Calculated properties

1. SrMgBiF (P4/nmm), negative charge carriers (e⁻): r2SCAN + SOC (remark: The undoped crystal's own electrons and holes change the coefficient by 10 μV/K or more up to 10¹⁸ per cm³ at 900 K, and the second set's often at heavier doping and lower temperature too. Those values hang on the gap, and on giving electrons and holes the same relaxation time. r2SCAN usually makes a gap too narrow. HSE06 gives these bands a gap of 0.78 eV) maximum S²σ/τ at 300 K 7.1 ×10¹⁰ W/(m K² s), maximum S²σ/τ at 600 K 22 ×10¹⁰ W/(m K² s), maximum S²σ/τ at 900 K 42 ×10¹⁰ W/(m K² s)
2. BaMgSi (Pnma), holes: HSE06 + SOC maximum S²σ/τ at 300 K 17 ×10¹⁰ W/(m K² s), maximum S²σ/τ at 600 K 36 ×10¹⁰ W/(m K² s), maximum S²σ/τ at 900 K 54 ×10¹⁰ W/(m K² s)
3. Ba2PtHfO6 (Fm-3m), hole carriers: HSE06 + SOC maximum S²σ/τ at 300 K 16 ×10¹⁰ W/(m K² s), maximum S²σ/τ at 600 K 30 ×10¹⁰ W/(m K² s), maximum S²σ/τ at 900 K 35 ×10¹⁰ W/(m K² s)
4. Ca2Zr7O16 (R-3), electrons: HSE06 + SOC maximum S²σ/τ at 300 K 11 ×10¹⁰ W/(m K² s), maximum S²σ/τ at 600 K 11 ×10¹⁰ W/(m K² s), maximum S²σ/τ at 900 K 11 ×10¹⁰ W/(m K² s)
5. BaSn2IF5 (Pmma), holes: HSE06 + SOC maximum S²σ/τ at 300 K 5.5 ×10¹⁰ W/(m K² s), maximum S²σ/τ at 600 K 9.2 ×10¹⁰ W/(m K² s), maximum S²σ/τ at 900 K 12 ×10¹⁰ W/(m K² s)
6. K3BAs2 (C2/c), hole carriers: r2SCAN + SOC maximum S²σ/τ at 300 K 5.8 ×10¹⁰ W/(m K² s), maximum S²σ/τ at 600 K 15 ×10¹⁰ W/(m K² s), maximum S²σ/τ at 900 K 22 ×10¹⁰ W/(m K² s)
7. SrHfO3 (Pnma), electrons: HSE06 + SOC maximum S²σ/τ at 300 K 8.2 ×10¹⁰ W/(m K² s), maximum S²σ/τ at 600 K 29 ×10¹⁰ W/(m K² s), maximum S²σ/τ at 900 K 57 ×10¹⁰ W/(m K² s)
8. Ga2TeSe2 (I4_1md), hole carriers: r2SCAN + SOC maximum S²σ/τ at 300 K for abs(S) ≥ 100 μV/K 2.6 ×10¹⁰ W/(m K² s)
9. Sc2AlF9 (P-3m1), hole carriers: HSE06 + SOC maximum S²σ/τ at 300 K 35 ×10¹⁰ W/(m K² s), maximum S²σ/τ at 600 K 46 ×10¹⁰ W/(m K² s), maximum S²σ/τ at 900 K 49 ×10¹⁰ W/(m K² s)
10. Ge2Sb2S5 (P-3m1), holes: r2SCAN + SOC (remark: The undoped crystal's own electrons and holes change the coefficient by 10 μV/K or more up to 10²⁰ per cm³ at 300 K, up to 10²⁰ at 600 K and up to 10²¹ at 900 K, and the second set's often at heavier doping and lower temperature too. Those values, of which some even have their sign reversed, hang on the overlap, and on giving electrons and holes the same relaxation time. r2SCAN can close a real gap. HSE06 gives these bands a gap of 0.07 eV) maximum S²σ/τ at 600 K 3.3 ×10¹⁰ W/(m K² s)
11. Ca3In2P4 (Pnnm), electrons: r2SCAN + SOC maximum S²σ/τ at 300 K 8.6 ×10¹⁰ W/(m K² s), maximum S²σ/τ at 600 K 20 ×10¹⁰ W/(m K² s), maximum S²σ/τ at 900 K 31 ×10¹⁰ W/(m K² s)
12. AgMgGaTe3 (Cm), negative charge carriers (e⁻): r2SCAN + SOC (remark: The undoped crystal's own electrons and holes change the coefficient by 10 μV/K or more up to 10¹⁸ per cm³ at 600 K and up to 10¹⁹ at 900 K, and the second set's often at heavier doping and lower temperature too. Those values hang on the gap, and on giving electrons and holes the same relaxation time. r2SCAN usually makes a gap too narrow. HSE06 gives these bands a gap of 0.97 eV) maximum S²σ/τ at 300 K 7.3 ×10¹⁰ W/(m K² s), maximum S²σ/τ at 600 K 23 ×10¹⁰ W/(m K² s), maximum S²σ/τ at 900 K 38 ×10¹⁰ W/(m K² s)
13. MgZnS2 (Pmn21), electrons: HSE06 + SOC maximum S²σ/τ at 300 K 2.0 ×10¹⁰ W/(m K² s), maximum S²σ/τ at 600 K 5.5 ×10¹⁰ W/(m K² s), maximum S²σ/τ at 900 K 9.8 ×10¹⁰ W/(m K² s)
14. Ag3HfF7 (Cm), holes: HSE06 + SOC (remark: The holes are so heavy that they may hop rather than move in bands, which the calculation assumes) maximum S²σ/τ at 300 K 8.0 ×10¹⁰ W/(m K² s), maximum S²σ/τ at 600 K 6.9 ×10¹⁰ W/(m K² s), maximum S²σ/τ at 900 K 5.9 ×10¹⁰ W/(m K² s)
15. CaP2N4 (Cc), electrons: r2SCAN + SOC maximum S²σ/τ at 300 K for abs(S) ≥ 100 μV/K 16 ×10¹⁰ W/(m K² s)
16. type-II clathrate Ge (Fd-3m), hole carriers: r2SCAN + SOC (remark: The undoped crystal's own electrons and holes change the coefficient by 10 μV/K or more up to 10¹⁸ per cm³ at 900 K, and the second set's often at heavier doping and lower temperature too. Those values hang on the gap, and on giving electrons and holes the same relaxation time. r2SCAN usually makes a gap too narrow. In the DFT code and without spin-orbit coupling, HSE06 gives these bands a gap of 1.43 eV) maximum S²σ/τ at 300 K 14 ×10¹⁰ W/(m K² s)
17. Zr3SnO8 (P-43m), negative charge carriers (e⁻): HSE06 + SOC maximum S²σ/τ at 300 K 17 ×10¹⁰ W/(m K² s), maximum S²σ/τ at 600 K 41 ×10¹⁰ W/(m K² s), maximum S²σ/τ at 900 K 47 ×10¹⁰ W/(m K² s)
18. Ag2CdSiSe2S2 (Fmm2), negative charge carriers (e⁻): HSE06 + SOC maximum S²σ/τ at 300 K 1.7 ×10¹⁰ W/(m K² s), maximum S²σ/τ at 600 K 4.7 ×10¹⁰ W/(m K² s), maximum S²σ/τ at 900 K 8.4 ×10¹⁰ W/(m K² s)
19. Sr4GaTaO8 (Cmmm), hole carriers: r2SCAN + SOC maximum S²σ/τ at 300 K 13 ×10¹⁰ W/(m K² s), maximum S²σ/τ at 600 K 26 ×10¹⁰ W/(m K² s), maximum S²σ/τ at 900 K 32 ×10¹⁰ W/(m K² s)
20. GaVO4 (Cmcm), hole carriers: r2SCAN + SOC maximum S²σ/τ at 300 K 6.9 ×10¹⁰ W/(m K² s), maximum S²σ/τ at 600 K 21 ×10¹⁰ W/(m K² s), maximum S²σ/τ at 900 K 32 ×10¹⁰ W/(m K² s)
21. ordered ZnGe0.5Si0.5As2 (I-4), hole carriers: r2SCAN + SOC (remark: The undoped crystal's own electrons and holes change the coefficient by 10 μV/K or more up to 10¹⁸ per cm³ at 900 K, and the second set's often at heavier doping and lower temperature too. Those values hang on the gap, and on giving electrons and holes the same relaxation time. r2SCAN usually makes a gap too narrow. HSE06 gives these bands a gap of 1.34 eV) maximum S²σ/τ at 300 K 9.1 ×10¹⁰ W/(m K² s), maximum S²σ/τ at 600 K 33 ×10¹⁰ W/(m K² s), maximum S²σ/τ at 900 K 64 ×10¹⁰ W/(m K² s)
22. Cd2UO5 (C2/c), negative charge carriers (e⁻): r2SCAN + SOC (remark: The electrons are so heavy that they may hop rather than move in bands, which the calculation assumes) maximum S²σ/τ at 300 K 1.5 ×10¹⁰ W/(m K² s), maximum S²σ/τ at 600 K 0.81 ×10¹⁰ W/(m K² s), maximum S²σ/τ at 900 K 0.56 ×10¹⁰ W/(m K² s)
23. AgGaTeSe (I2_12_12_1), negative charge carriers (e⁻): HSE06 + SOC maximum S²σ/τ at 900 K for abs(S) ≥ 100 μV/K 6.4 ×10¹⁰ W/(m K² s)
24. K3Cu3P2 (R-3m), negative charge carriers (e⁻): r2SCAN + SOC maximum S²σ/τ at 300 K for abs(S) ≥ 100 μV/K 13 ×10¹⁰ W/(m K² s)
25. ordered Ga0.5Al0.5Sb (R3m), hole carriers: r2SCAN + SOC (remark: The undoped crystal's own electrons and holes change the coefficient by 10 μV/K or more up to 10¹⁸ per cm³ at 600 K and up to 10¹⁹ at 900 K, and the second set's often at heavier doping and lower temperature too. Those values hang on the gap, and on giving electrons and holes the same relaxation time. r2SCAN usually makes a gap too narrow. HSE06 gives these bands a gap of 0.81 eV) maximum S²σ/τ at 300 K 4.7 ×10¹⁰ W/(m K² s), maximum S²σ/τ at 600 K 16 ×10¹⁰ W/(m K² s), maximum S²σ/τ at 900 K 33 ×10¹⁰ W/(m K² s)
26. LaScO2S (P4mm), negative charge carriers (e⁻): r2SCAN + SOC maximum S²σ/τ at 300 K 11 ×10¹⁰ W/(m K² s), maximum S²σ/τ at 600 K 36 ×10¹⁰ W/(m K² s), maximum S²σ/τ at 900 K 58 ×10¹⁰ W/(m K² s)
27. ZnIn2Se2S2 (P1), hole carriers: HSE06 + SOC maximum S²σ/τ at 300 K for abs(S) ≥ 100 μV/K 6.0 ×10¹⁰ W/(m K² s)
28. KVO2(SeO4)·3H2O (P2_1), negative charge carriers (e⁻): r2SCAN + SOC maximum S²σ/τ at 300 K 16 ×10¹⁰ W/(m K² s), maximum S²σ/τ at 600 K 23 ×10¹⁰ W/(m K² s), maximum S²σ/τ at 900 K 24 ×10¹⁰ W/(m K² s)
29. BaP8 (P-1), negative charge carriers (e⁻): r2SCAN + SOC (remark: The undoped crystal's own electrons and holes change the coefficient by 10 μV/K or more up to 10¹⁸ per cm³ at 900 K, and the second set's often at heavier doping and lower temperature too. Those values hang on the gap, and on giving electrons and holes the same relaxation time. r2SCAN usually makes a gap too narrow. HSE06 gives these bands a gap of 1.44 eV) maximum S²σ/τ at 300 K 9.4 ×10¹⁰ W/(m K² s), maximum S²σ/τ at 600 K 21 ×10¹⁰ W/(m K² s)
30. CdSb-type ZnSb, hole carriers: r2SCAN + SOC (remark: The undoped crystal's own electrons and holes change the coefficient by 10 μV/K or more up to 10¹⁹ per cm³ at 600 K and up to 10¹⁹ at 900 K, and the second set's often at heavier doping and lower temperature too. Those values, of which some even have their sign reversed, hang on the gap, and on giving electrons and holes the same relaxation time. r2SCAN usually makes a gap too narrow. HSE06 gives these bands a gap of 0.57 eV) maximum S²σ/τ at 900 K for abs(S) ≥ 100 μV/K 20 ×10¹⁰ W/(m K² s)
31. AgRh(SO4)2 (C2/m), negative charge carriers (e⁻): HSE06 + SOC maximum S²σ/τ at 300 K 25 ×10¹⁰ W/(m K² s), maximum S²σ/τ at 600 K 41 ×10¹⁰ W/(m K² s), maximum S²σ/τ at 900 K 47 ×10¹⁰ W/(m K² s)
32. MgGeAs2 (I-42d), holes: r2SCAN + SOC maximum S²σ/τ at 300 K 8.8 ×10¹⁰ W/(m K² s), maximum S²σ/τ at 600 K 29 ×10¹⁰ W/(m K² s), maximum S²σ/τ at 900 K 49 ×10¹⁰ W/(m K² s)